DFT results

HfSnO$_{4}$ (P-4m2, tetragonal) | revPBE | conventional cell volume (Z = 1): 72.23 Å³